DFT results

crystal, symmetry, functional, remark, E_f [eV atom⁻¹]
Ca₃NbSn₂O₉, P3̄m1, GGA-PBEsol, -, -2.32
RhPoCl, C2/m, r2SCAN+rVV10, -, -0.59
Be₄CdTe₅, P3m1, GGA-PBEsol, -, -0.29
NdSF, P4/nmm, r²SCAN, -, -3.36
KNaCdSnS₄, I4̄, WC, doubtful: it includes the strain energy of another functional's geometry, -0.84
Fe₄As₄Sb₃P, Cm, GGA-PBEsol, -, -0.22
MnGeOTe, P21/m, r²SCAN, -, -0.76
Ru3CuAl2, P4/mmm, GGA-PBEsol, -, -0.24